Calculated properties

Q: What does r2SCAN give for ordered Ba0.5Sr0.5NbO3 in P4/mmm?
A: The imaginary part of the interband dielectric function at 3 eV is 0.55 and the imaginary part of the interband dielectric function at 5 eV is 1.9.

Q: What does r2SCAN give for AuNiY2C in P4/mmm?
A: The imaginary part of the interband dielectric function at 0.5 eV is 36, the imaginary part of the interband dielectric function at 0.75 eV is 25, the imaginary part of the interband dielectric function at 1 eV is 20, the imaginary part of the interband dielectric function at 1.25 eV is 16, the imaginary part of the interband dielectric function at 1.5 eV is 15 and the imaginary part of the interband dielectric function at 2 eV is 12.

Q: What does r2SCAN+rVV10 give for Y3Se2 in P-3m1?
A: The imaginary part of the interband dielectric function at 3 eV is 2.9 and the imaginary part of the interband dielectric function at 5 eV is 5.7.

Task: estimate the r2SCAN result for AlMn2Hf2 in P4/mbm.
Answer: imaginary part of the interband dielectric function at 0.5 eV 50, imaginary part of the interband dielectric function at 0.75 eV 46, imaginary part of the interband dielectric function at 1 eV 30, imaginary part of the interband dielectric function at 1.25 eV 27, imaginary part of the interband dielectric function at 1.5 eV 30 and imaginary part of the interband dielectric function at 2 eV 23

Q: What does r2SCAN give for Ta2VIr in Fm-3m?
A: The imaginary part of the interband dielectric function at 3 eV is 19 and the imaginary part of the interband dielectric function at 5 eV is 13.

Q: What does r2SCAN give for CuCoGe in P4/nmm?
A: The imaginary part of the interband dielectric function at 0.5 eV is 18, the imaginary part of the interband dielectric function at 0.75 eV is 27, the imaginary part of the interband dielectric function at 1 eV is 72, the imaginary part of the interband dielectric function at 1.25 eV is 45, the imaginary part of the interband dielectric function at 1.5 eV is 30 and the imaginary part of the interband dielectric function at 2 eV is 22.

Task: estimate the r2SCAN result for YCu5Al7 in Imm2.
Answer: imaginary part of the interband dielectric function at 0.5 eV 75, imaginary part of the interband dielectric function at 0.75 eV 45, imaginary part of the interband dielectric function at 1 eV 32, imaginary part of the interband dielectric function at 1.25 eV 29, imaginary part of the interband dielectric function at 1.5 eV 30 and imaginary part of the interband dielectric function at 2 eV 34

Q: What does r2SCAN give for AuZn4Ga in Imma?
A: The imaginary part of the interband dielectric function at 3 eV is 15 and the imaginary part of the interband dielectric function at 5 eV is 2.8.